## film of InAs(110) on Cu₂MgSiS₄(010)
r2SCAN+rVV10 with HSE06 band edges results
band offset VBM(InAs) − VBM(Cu₂MgSiS₄): 0.736 eV
band offset CBM(InAs) − CBM(Cu₂MgSiS₄): -2.08 eV